Calculations on Ca2PdAgP2 (Amm2) with PET-OMat-S (machine-learned potential) yield a volume of the unit cell of 248.9 Å³ and a number of atoms in the cell of 12.

With PET-MAD-S 1.6 (machine-learned potential), we obtain for hexagonal Ba2Ag2PBi (P-6m2) a volume of the unit cell (6 atoms) of 178.6 Å³.

With rVV10, we obtain for tetragonal Na2PbSiSe4 (I-42m) a volume of the unit cell (16 atoms) of 439.3 Å³.

With DFT (PBE), we obtain for hexagonal Rh (P6_3/mmc) a volume of the unit cell of 56.00 Å³ and a number of atoms in the cell of 4.

Calculations on ScInSe2 (R3m) with SevenNet-l3i5 (machine-learned potential) yield a volume of the unit cell (hexagonal axes) of 312.2 Å³ and a number of formula units Z of 3.

Calculations on hexagonal CaGa2N2 (P6_3/mmc) with r2SCAN meta-GGA yield a volume of the unit cell of 131.9 Å³ and a number of atoms in the cell of 10.

With r2SCAN meta-GGA, we obtain for triclinic Rb4CuSi2O7 (P-1) a volume of the unit cell (Z = 1) of 259.1 Å³.

With HSE06 hybrid DFT, we obtain for trigonal Pb6SSe4Te (P3m1) a volume of the unit cell (12 atoms) of 356.0 Å³.

Calculations on tetragonal Li3Mn(CN2)N (P4/nmm) with r²SCAN+rVV10 yield a volume of the unit cell of 161.6 Å³, a number of atoms in the cell of 16 and a volume per atom of 10.10 Å³.

With DFT-LDA, we obtain for tetragonal RbCo2Se2 (I4/mmm) a volume of the unit cell of 189.0 Å³ and a number of formula units Z of 2.

Calculations on D022 VPd3 (I4/mmm) with r2SCAN meta-GGA yield a volume of the unit cell (8 atoms) of 115.7 Å³ and a volume per atom of 14.46 Å³.

With PET-OMat-S (machine-learned potential), we obtain for tetragonal Zr4CoNi (I422) a volume of the unit cell (12 atoms) of 221.2 Å³ and a volume per atom of 18.43 Å³.

With r2SCAN meta-GGA, we obtain for orthorhombic TlBH4 (Imm2) a volume of the unit cell of 155.6 Å³ and a number of atoms in the cell of 12.

Calculations on triclinic EuFeP2O7 (P-1) with r²SCAN+U yield a volume of the unit cell (22 atoms) of 268.4 Å³.

With LAK, we obtain for monoclinic CaAlSiN3 (Cc) a volume of the unit cell of 282.2 Å³, a number of formula units Z of 4 and a volume per atom of 11.76 Å³.

With PET-OMat-S (machine-learned potential), we obtain for tetragonal HgZnSnS4 (I-4) a volume of the unit cell (14 atoms) of 357.5 Å³.

With DFT (PBEsol), we obtain for hexagonal Fe4ZnGaN2 (P-6m2) (remark: doubtful: it relaxed to a cell whose proportions differ from the given one's by over 8%) a volume of the unit cell (Z = 1) of 82.06 Å³.

With optB88-vdW, we obtain for Mg3ZnSe4 (Pm-3m) a volume of the unit cell (8 atoms) of 167.3 Å³.

With r2SCAN meta-GGA, we obtain for ScNbN2 (R-3m) a volume of the unit cell (hexagonal axes) of 130.7 Å³ and a number of formula units Z of 3.

Calculations on tetragonal Tl2MoSe4 (I-42m) with r2SCAN meta-GGA yield a volume of the unit cell of 475.7 Å³ and a number of atoms in the cell of 14.

With DFT (PBEsol), we obtain for orthorhombic GeSiO4 (Pmn2_1) a volume of the unit cell of 103.5 Å³ and a number of formula units Z of 2.

With r2SCAN meta-GGA, we obtain for LaCu2Si2 (I4/mmm) a volume of the unit cell (Z = 2) of 170.3 Å³.

With DFT (PBEsol), we obtain for NiAs-type CrSe (P6_3/mmc) (remark: not the ground state) a volume of the unit cell (4 atoms) of 68.54 Å³ and a volume per atom of 17.13 Å³.

With r2SCAN meta-GGA, we obtain for orthorhombic Cs2CuO2 (Ibam) a volume of the unit cell of 449.8 Å³ and a number of atoms in the cell of 20.